First-principles data

amorphous GeAsSe (atomic ratio Ge:As:Se = 13:31:56) was studied in r2SCAN+rVV10 (remark: a learned potential made the glass; this method failed its lab check; its conductivities tend to be low), where its diffuson thermal conductivity (Allen-Feldman) at room temperature equals 0.152 W/m-K and its thermal diffusivity (300 K) equals 0.114 mm²/s.